First-principles data

Crystal  Symmetry  Case  Theory  Remark  Result
CaMg₂Pd₃  No. 123  -  r²SCAN  -  imaginary part of the interband dielectric function at 0.5 eV 71; imaginary part of the interband dielectric function at 0.75 eV 40; imaginary part of the interband dielectric function at 1 eV 16; imaginary part of the interband dielectric function at 1.25 eV 9.3; imaginary part of the interband dielectric function at 1.5 eV 7.1; imaginary part of the interband dielectric function at 2 eV 8.8
U2Re2C3  C2/m  -  r²SCAN  -  total magnetic moment per atom 0.0 Bohr magnetons per atom
Fr₅AuO₂Te  No. 123  -  r2SCAN+rVV10  -  average Bader volume of Fr 42.7 Å³; average Bader volume of Au 35.1 Å³; average Bader volume of O 15.9 Å³; average Bader volume of Te 62.1 Å³
Fr₂Np(AsO₄)₂  No. 141  -  r2SCAN+U  -  E_hull 0.0 meV per atom; crystal density 6.43 g/cm³
Zr₂CrMn₂Fe  No. 12  -  MACE-MPA-0 (machine-learned potential)  -  lowest ω_opt(Γ) (< 0 if imaginary) 130.0 cm-1
TiSiGe  No. 43  +3% uniaxial deformation along [100], cell otherwise fixed  MACE-MPA-0 (machine-learned potential)  -  E(ε) − E(0) 9.755 meV per atom; uniaxial stress (tension positive) 6.500 GPa
NaCeMnWO₆  No. 160  -  r2SCAN+U shifted to the HSE06 gap  -  calculated E_onset − Eg 0.51 eV; direct absorption edge (α = 10 μm⁻¹) 3.37 eV; direct optical absorption coefficient α at λ = 589 nm 0.00 per μm; ideal PCE at 0.5 μm absorber thickness (direct transitions only) 7.5 %
Ag5F7  P-1  -  r²SCAN  -  shear modulus 10.6 GPa; elastic modulus (E) 30.1 GPa; Poisson's ratio ν 0.42; crystal density 6.47 g/cm³; bulk modulus under hydrostatic loading 61.5 GPa; A^U 3.2
Cu₂ZnSiTeSe₃  No. 8  -  HSE06 + SOC  -  Seebeck coefficient S of the undoped material at 900 K -390 uV/K
AuAlS₂  No. 166  +1% (0001) biaxial strain  GGA-PBEsol  -  mean atomic volume 19 Å^3/atom
radon tetrafluoride  No. 14  -  r2SCAN+rVV10  -  6p-projected electron count per Rn site in the occupied bands 3.2; VBM-referenced center of mass of the occupied Rn 6p partial DOS -4.28 eV; 2p-projected electron count per F site in the occupied bands 5.5; VBM-referenced center of mass of the occupied F 2p partial DOS -3.13 eV
LiHf₃H₈  No. 221  -  r²SCAN  -  unscreened plasma frequency ωp from the r²SCAN functional 3.91 eV; 300 K resistivity of 8-nm-wide square nanowires calculated with the r²SCAN functional 36.2 uOhm cm; Ziman resistivity ρe-ph at T = 77 K (r²SCAN) 3.58 uOhm cm; r2SCAN Drude scattering time τ at 300 K 14.8 fs; phonon-limited TCR at 300 K 0.396 % per K; r2SCAN electrical resistivity anisotropy ratio (max/min) 1.00
a-Zr₀.₇₆Y₀.₂₄Ox  -  -  r2SCAN+rVV10  a learned potential made the glass; this method failed its lab check; its conductivities tend to be low  Allen-Feldman thermal conductivity at 300 K 0.993 W/(m·K); thermal diffusivity at 300 K 0.403 mm²/s
CdNbAu₂  No. 123  -  HSE  -  lowest ω_opt(Γ) (< 0 if imaginary) 72.90 cm-1
magnesium niobate  No. 143  (101̄0)-oriented surface  r²SCAN  -  surface energy γ 1.1 J m⁻²
Y₃Au₃Bi₄  No. 156  -  r2SCAN+rVV10  -  mean atomic volume 29 Å^3/atom